When Ga7As4Sb3 (R3m, rhombohedral) is calculated with GGA-PBEsol, the lowest optical phonon at the zone centre (negative if imaginary) is 28.96 cm⁻¹.
When Ba2Bi2O5 (Ima2) is calculated with r²SCAN, the lowest optical phonon at the zone centre (negative if imaginary) is -101.8 cm⁻¹.